Simulation summary

r2SCAN, quasi-harmonic to first order, at constant pressure, with the electrons' part, if any predicts that wolframite-type ScTaO4 (P2/c) has a heat capacity at constant pressure at room temperature (r2SCAN) of 112.8 J/(mol K).